## antifluorite dilithium selenide (Fm-3m)
r2SCAN meta-GGA results
net moment per formula unit: 0.00 μB

## NaOH·2H2O (Pmm2)
r2SCAN+rVV10 results
total magnetic moment per formula unit: 0.00 μB

## Sc6GaS4 (Cmcm)
r2SCAN+rVV10 results
total magnetic moment: 0.00 μB per formula unit

## FeVSiO4 (C2/c)
r2SCAN+U results
total magnetic moment per formula unit: 0.00 μB

## Hg7In32IrSe24 (P1)
r2SCAN+rVV10 results
magnetic moment: 0.00 μB/formula unit

## LaO(NO3) (P-62c)
r2SCAN meta-GGA results
total spin moment: 0.00 μB/formula unit

## SmCoSi2 (Cmcm)
r2SCAN meta-GGA results
remark: 4f moments left out
magnetic moment per formula unit: 0.00 μB

## Cs3Sc2PaSe6 (C2/m)
r2SCAN+rVV10 results
magnetic moment: 0.00 μB/formula unit

## BaRh3Ge2 (Imma)
DFT (PBEsol) results
total spin moment: 0.00 μB per formula unit

## KAgS (Cmcm)
r2SCAN meta-GGA results
magnetic moment: 0.00 μB per formula unit

## GdRhF6 (R-3)
r2SCAN+rVV10 results
magnetic moment per formula unit: 7.00 μB

## monocalcium silicate perovskite (I4/mcm)
r2SCAN meta-GGA results
net magnetic moment: 0.00 μB per formula unit

## LaMnNiP2 (I-4m2)
r2SCAN meta-GGA results
magnetic moment: 3.97 μB/formula unit

## spinel GeFe2O4
DFT-LDA results
remark: other calculations of this phase find no net moment
total magnetic moment: 8.00 μB/formula unit

## BaCuSeF (P4/nmm)
r2SCAN+rVV10 results
total magnetic moment per formula unit: 0.00 μB

## Li2Be3Ge (R-3m)
r2SCAN meta-GGA results
net magnetic moment: 0.00 μB per formula unit